HISS gives MoO2 (space group Fm-3m) a net magnetic moment of 2.00 μB/formula unit.

DFT-r2SCAN gives AuTm$_{3}$N (space group #221) (remark: 4f moments left out) a net magnetic moment of 0.96 μB/formula unit.

DFT-r2SCAN gives Si$_{3}$B$_{4}$ (space group #2) a net magnetic moment of 0.00 μB/formula unit.

rSCAN predicts that Ni$_{2}$PtCoFe$_{6}$ (space group #99) (remark: another spin order may be lower) has a net magnetic moment of 20.55 μB/formula unit.

DFT-PBEsol gives CuRuCo$_{2}$ (space group #187) (remark: another spin order may be lower) a net magnetic moment of 2.58 μB/formula unit.

DFT-r2SCAN predicts that Sn$_{3}$Cu$_{2}$Ni (space group #193) has a net magnetic moment of 0.00 μB/formula unit.

DFT-r2SCAN gives Ag$_{11}$Yb$_{3}$ (space group #38) a net magnetic moment of 0.00 μB/formula unit.

r²SCAN+rVV10 gives KCuPuTeS2 (space group P21/m) a net magnetic moment of 0.00 μB/formula unit.

HISS predicts that TaFeNiGa (space group I-4m2) (remark: another spin order may be lower) has a net magnetic moment of 2.0 μB/formula unit.

DFT-PBE predicts that Cu$_{5}$VY$_{5}$ (space group #63) has a net magnetic moment of 0.00 μB/formula unit.

DFT-PBE predicts that CuFe (space group #166) (remark: another spin order may be lower) has a net magnetic moment of 2.35 μB/formula unit.

DFT-r2SCAN predicts that GaTi$_{5}$Sb$_{2}$ (space group #140) has a net magnetic moment of 0.00 μB/formula unit.